wurtzite CdS (P63mc, no. 186) / revTPSS / unit cell volume (Z = 2): 103.2 Å³ / volume per atom: 25.80 Å³
tetragonal LuLaNa2O4 (I-4m2, no. 119) / MACE-MPA-0 (machine-learned potential) / cell volume (16 atoms): 236.4 Å³ / volume per atom: 14.77 Å³
orthorhombic Sn6CoMn5 (Immm, no. 71) / HSE06 hybrid DFT (remark: doubtful) / cell volume: 520.5 Å³ / number of atoms in the cell: 24 / volume per atom: 21.69 Å³
tetragonal O (P42/mnm, no. 136) / r²SCAN+D3(BJ) (remark: doubtful: two programs disagree under rVV10) / unit cell volume: 71.86 Å³ / number of atoms in the cell: 4
tetragonal ZnVSc2 (P4/mmm, no. 123) / DFT (PBEsol) (remark: not the ground state; doubtful) / unit cell volume (Z = 1): 71.04 Å³
tetragonal AuMn (P4/mmm, no. 123) / r2SCAN meta-GGA / unit cell volume: 32.90 Å³ / number of formula units Z: 1 / volume per atom: 16.45 Å³
Pt4O4Se3S (P3m1) / rVV10 / cell volume (Z = 1): 186.8 Å³ / volume per atom: 15.57 Å³
orthorhombic Au5NbZr6 (Cmmm, no. 65) / r2SCAN meta-GGA / unit cell volume (24 atoms): 477.8 Å³ / volume per atom: 19.91 Å³